{"formula": "NaLiGa2Se4", "sg": "I-4", "xc": "r2SCAN+rVV10", "dNN(Ga–Se) [Å]": 2.40, "dNN(Li–Se) [Å]": 2.63, "dNN(Na–Se) [Å]": 2.79}
{"formula": "SnBiP", "sg": "C2/m", "xc": "r2SCAN+rVV10", "L* value": 86, "a* value": 0.00, "CIE 1976 b* coordinate": 2, "colour coordinate C* (CIELAB)": 2}
{"formula": "Ge7Si25", "sg": "P1", "case": "electron carriers", "xc": "HSE06 + spin-orbit coupling", "Seebeck coefficient at 300 K and a carrier concentration of 1e+18 cm⁻³ [μV/K]": -495, "Seebeck coefficient at 300 K and a carrier concentration of 1e+19 cm⁻³ [μV/K]": -300, "Seebeck coefficient at 300 K and a carrier concentration of 1e+20 cm⁻³ [μV/K]": -124, "Seebeck coefficient at 300 K and a carrier concentration of 1e+21 cm⁻³ [μV/K]": -35}
{"formula": "Mg2FeTeO6", "sg": "P1", "xc": "r2SCAN+U", "EFG tensor eigenvalue Vzz for Fe [×10²¹ V/m²]": 17.7, "Fe-site field-gradient asymmetry parameter": 0.05, "EFG tensor eigenvalue Vzz for Te [×10²¹ V/m²]": 3.50, "Te-site field-gradient asymmetry parameter": 0.13}
{"formula": "melt-quenched amorphous (Bi2O3)0.333(PbO)0.48(ZrO2)0.187", "xc": "r2SCAN+rVV10", "remark": "a learned potential made the glass; the cells have voids", "high-frequency dielectric constant": 4.90, "relative permittivity εr (static)": 25.7}
{"formula": "Co5Pt2", "sg": "C2/m", "xc": "r²SCAN", "nearest-neighbour Co–Co distance [Å]": 2.52, "dNN(Co–Pt) [Å]": 2.55}
{"formula": "TiGeSi", "sg": "Fdd2", "case": "(113) surface, ending in TiGeSi over TiGeSi", "xc": "r²SCAN", "work function Φ [eV]": 4.2}
{"formula": "NbGaGe", "sg": "Cmcm", "xc": "r²SCAN", "volume per atom [Å^3/atom]": 16}
{"formula": "SrLa2IrO6", "sg": "P21/c", "xc": "PBEsol+U", "ε∞": 5.80, "ionic permittivity": 17.3, "refractive index": 2.41, "birefringence": 0.205, "sub-bandgap reflectance": 0.171, "αel [Å³ per formula unit]": 21.1}
{"formula": "K3TlPa2Te6", "sg": "C2/m", "xc": "r2SCAN+rVV10", "convex hull distance ΔE_hull [meV per atom]": 30, "atomization energy per atom [eV atom⁻¹]": 3.93, "density [g/cc]": 5.69, "formation energy E_f calculated with spin–orbit coupling (SOC) [eV atom⁻¹]": -1.094}
{"formula": "NaBa4U3O12", "sg": "Im-3m", "xc": "r2SCAN+U", "mean net atomic charge of Na from Bader analysis [e]": 0.88, "mean net atomic charge of Ba from Bader analysis [e]": 1.62, "mean net atomic charge of U from Bader analysis [e]": 2.74, "mean net atomic charge of O from Bader analysis [e]": -1.30}
{"formula": "WFe2Ir", "sg": "I-4m2", "case": "193Ir Mössbauer spectrum", "xc": "r²SCAN", "δ(Ir) relative to metallic Ir [mm/s]": 1.21}
{"formula": "Ti3Ta3Mn6Ge5Si", "sg": "Amm2", "xc": "r2SCAN+DMFT at 600 K with a fixed double counting", "relative DMFT spectral weight of the magnetic ions at the poorer gap edge (taken as 0 for no gap or a gap set by a wide band) [%]": 0.00}
{"formula": "TiTaMo4", "sg": "Cmmm", "case": "point defect V_Mo[0] (site 2 of 2), 36-atom supercell, elemental reference states", "xc": "SOGGA", "remark": "doubtful: it includes the strain energy of another functional's geometry", "E_form [eV]": 4.2}
{"formula": "VAsTe4", "sg": "C2/m", "xc": "r2SCAN+rVV10", "plasma frequency [eV]": 2.87, "r.m.s. Fermi speed [×10⁵ m/s]": 5.47, "resistivity–mean free path product (ρλ) [×10⁻¹⁶ Ω m²]": 37.2, "minimum plasma energy ħω_p [eV]": 1.23, "Drude plasma energy (maximum over directions) [eV]": 4.59, "product of resistivity and electron mean free path along the most favourable axis [×10⁻¹⁶ Ω m²]": 16.0}
{"formula": "KCuH2", "sg": "C2/m", "xc": "r²SCAN", "wavenumber of the lowest-lying optical phonon at the Brillouin zone centre (negative if imaginary) [cm⁻¹]": 63.87}
{"formula": "SrMg8Rh4", "sg": "I4/mmm", "xc": "r²SCAN", "mean Sr Bader volume [Å3]": 19.4, "mean Mg Bader volume [Å3]": 8.2, "mean Rh Bader volume [Å3]": 40.1}
{"formula": "Cs2Sr3I8", "sg": "C2/m", "xc": "r2SCAN+rVV10", "EFG tensor eigenvalue Vzz for Cs [×10²¹ V/m²]": -3.91, "Cs-site field-gradient asymmetry parameter": 0.18, "magnitude of the Cs quadrupole coupling constant [MHz]": 0.325, "highest-frequency Cs NQR line [MHz]": 0.069}
{"formula": "Ca2ZnO3", "sg": "Cmc21", "case": "electrons", "xc": "r2SCAN + spin-orbit coupling", "max. power factor/τ (T = 300 K) [×10¹⁰ W/(m K² s)]": 2.7, "max. power factor/τ (T = 600 K) [×10¹⁰ W/(m K² s)]": 7.5, "max. power factor/τ (T = 900 K) [×10¹⁰ W/(m K² s)]": 14}
{"formula": "TiTa3Nb2C3", "sg": "P3m1", "xc": "r²SCAN", "computed bandgap [eV]": 0.0}
{"formula": "N2H9InP2O8", "sg": "Fdd2", "case": "electron carriers", "xc": "r2SCAN + spin-orbit coupling", "Seebeck coefficient at 300 K and a carrier concentration of 1e+18 cm⁻³ [μV/K]": -395, "Seebeck coefficient at 300 K and a carrier concentration of 1e+19 cm⁻³ [μV/K]": -204, "Seebeck coefficient at 300 K and a carrier concentration of 1e+20 cm⁻³ [μV/K]": -63}
{"formula": "ZrMnGa", "sg": "Imma", "xc": "r²SCAN", "μ_0M_s [T]": 0.57, "spin polarization of the density of states at the Fermi level [%]": -19}
{"formula": "V3Sn", "sg": "Cmcm", "xc": "r²SCAN", "unscreened Drude plasma energy [eV]": 2.89, "lowest principal unscreened plasma frequency [eV]": 2.60, "lowest plasmon excitation energy [eV]": 18.98, "αs (opaque sample) [%]": 44, "visible light transmission (VLT) through a 10 nm film [%]": 20, "width of the energy range where the principal components of Re ε differ in sign [eV]": 0.00}
{"formula": "BaGeSi3O9", "sg": "P-6c2", "case": "point defect Si_Ge", "xc": "r2SCAN with HSE06 band edges", "PL band width W(300 K) for electron capture by the +1 state [eV]": 0.81}
{"formula": "MoFeRh6", "sg": "P4/mmm", "xc": "r²SCAN", "largest sphere-integrated spin magnetisation [μB]": 3.44}
{"formula": "Hf2B3", "sg": "Cmcm", "xc": "Ziman's formula (on r2SCAN's electron-phonon coupling, with PBEsol's spin-orbit correction)", "phonon-limited (1/ρ)(dρ/dT) at T = 300 K [% per K]": 0.455}
{"formula": "CaF2", "sg": "Fm-3m", "case": "started as Immm", "xc": "HSE06+BSE", "binding energy of the first direct exciton [eV]": 1.393, "optical gap (lowest bright exciton) [eV]": 8.194, "BSE refractive index at 589 nm": 1.579, "observed": "exciton binding energy = 1 eV (single crystal, from exciton peak to conduction band bottom, spectra accuracy about 0.6 eV, X-ray emission/quantum yield spectra), refractive index = 1.434 (average index)"}
{"formula": "NaPO2F2", "sg": "P-1", "xc": "HSE06", "computed direct gap Eg^dir [eV]": 7.22, "bandgap calculated with spin–orbit coupling (SOC) [eV]": 7.22}
{"formula": "BaPuBr6", "sg": "R-3", "xc": "HSE06", "computed bandgap [eV]": 2.1}
{"formula": "Cs4B2O5", "sg": "Cm", "xc": "r2SCAN shifted to the HSE06 gap", "direct absorption onset at α = 1 μm⁻¹ [eV]": 4.80, "computed optical absorption onset relative to Eg [eV]": 0.76, "direct absorption onset at α = 10 μm⁻¹ [eV]": 5.93, "direct contribution to the absorption coefficient at 589 nm [per μm]": 0.00, "ideal solar cell efficiency for a 0.5 μm thick absorber with direct absorption only [%]": 0.0}
{"formula": "MnGa2Se2S2", "sg": "P1", "case": "evaluated at temperature T = 300 K", "xc": "r²SCAN", "κL ∥ a (within one 100 nm grain) [W/mK]": 3.2, "κL along b in a single 100 nm grain [W/mK]": 3.4, "lattice thermal conductivity κL of an individual 100 nm crystallite along the c axis [W/mK]": 4.6}
{"formula": "RhCu3Al3", "sg": "R3m", "xc": "MACE-MPA-0 (machine-learned potential)", "formation energy from the elements [eV atom⁻¹]": -0.2}